InAlO₃ (R3m), under biaxial strain of +1.2% in the (0001) plane by DFT (PBEsol) → atomic volume 11.0 A^3/atom
Fe₂PtGe (F4̄3m) by r2SCAN meta-GGA → atomic volume 13.4 A^3/atom
Y₂NiBr (Pnma) by r²SCAN+rVV10 → atomic volume 25.4 A^3/atom
Cs₂MnCl₆ (Fm3̄m) by r²SCAN+U → maximum local magnetic moment 3.18 μB, magnetization 0.00 T, energy change from FM to the most stable non-FM ordering -1 meV per magnetic atom
La2Ni2I (P-6m2) by r2SCAN meta-GGA → ρ_calc 6.64 g/cm^3, cohesive energy 4.46 eV/atom, total DOS at the Fermi energy 0.89 per eV per atom
BaC₄O₄ (I4₁/a) by DD-r²SCANH with spin-orbit coupling → difference between the lowest direct and fundamental band gaps (E_dir − Eg) in DD-r2SCANH 0.09 eV
Sr2WO5 (Pna21) by r2SCAN meta-GGA → minimum principal strain per unit electric field along the polar axis -31.1 pC/N, k²_max (thickness-shear mode) 11.2 %, largest transverse piezoelectric stress coefficient e31,f of a film clamped in plane 2.96 C/m², highest thin-film figure of merit for energy harvesting (e31,f²/ε) 15.4 GPa
Li2V2O5(SO4) (P-3), no spin by r²SCAN+U → formation enthalpy -2.13 eV/atom